Calculated properties

crystal & symmetry & system & functional & absolute Seebeck coefficient S(T = 600 K) at doping level N = 1e+18 cm⁻³ [μV K⁻¹] & absolute Seebeck coefficient S(T = 600 K) at doping level N = 1e+19 cm⁻³ [μV K⁻¹] & absolute Seebeck coefficient S(T = 600 K) at doping level N = 1e+20 cm⁻³ [μV K⁻¹] & absolute Seebeck coefficient S(T = 600 K) at doping level N = 1e+21 cm⁻³ [μV K⁻¹] \\
\hline
thortveitite-type V2Zn2O7 & - & p-type transport & HSE06+SOC & 747 & 548 & 352 & 167 \\
V2SrO6 & C222 & electron transport & HSE06+SOC & -759 & -561 & -364 & -172 \\
ordered SrSe0.2S0.8 & C2/m & p-type transport & r²SCAN+SOC & 631 & 434 & 246 & 101 \\
Nb2ZnSr3O9 & P-3m1 & p-type transport & r²SCAN+SOC & 813 & 615 & 417 & 220 \\